Computed values

ZrGeO4 (space group I4_1/a) was studied in DFT (r2SCAN), where its density equals 6.02 g/cm³, its energy above competing phases equals -15 meV/atom and its cohesive energy equals 6.29 eV/atom.
MnCo3Ga4 (space group P4/mmm) was studied in DFT (r2SCAN), where its density equals 8.70 g/cm³, its energy above competing phases equals 39 meV/atom, its cohesive energy equals 3.78 eV/atom and its states at Fermi level equals 0.36 per eV per atom.
Within DFT (r2SCAN), GaTi4Se8 (space group F-43m) is found to have a density of 5.13 g/cm³.
amorphous Co72B12P11Cr5 was studied in DFT (r2SCAN) (remark: a learned potential made the glass), where its density equals 8.01 g/cm³.